DFT results

TeSO5 (#2) by r²SCAN => energy of formation -1.21 eV per atom
NaTlIn2Br4 (P2/m) by r²SCAN+rVV10 => energy of formation -0.99 eV per atom
Sc2Ag (Cmcm) by r²SCAN => energy of formation -0.15 eV per atom
Rb5KSOTe (#99) by r²SCAN+D3(BJ)-ATM (remark: doubtful: it includes the strain energy of another functional's geometry) => energy of formation -1.13 eV per atom
SrTeF6 (#12) by HSE06 => energy of formation -2.80 eV per atom
CeErS3 (#11) by r²SCAN => energy of formation -2.42 eV per atom
orthorhombic antiperovskite Sr3SiO by GGA-PBEsol => energy of formation -1.38 eV per atom
KCr2O4 (#10) by r²SCAN+U => energy of formation -2.16 eV per atom
C15H15Hf (P63/m) by r²SCAN+rVV10 => energy of formation -0.03 eV per atom
CaBi2S4 (R-3m) by rev-vdW-DF2 => energy of formation -0.99 eV per atom
NiV2O6 (#38) by r²SCAN+U => energy of formation -2.01 eV per atom
Nb3V4Fe2 (#2) by r²SCAN => energy of formation -0.07 eV per atom
Mg2Au3Zn4 (#12) by r²SCAN => energy of formation -0.29 eV per atom
Ba2ZnGe (#38) by r²SCAN => energy of formation -0.46 eV per atom
Cs4Bi3O2F15 (Pmm2) by r²SCAN => energy of formation -2.27 eV per atom
Ca2AcRuO6 (Pc) by r²SCAN => energy of formation -2.71 eV per atom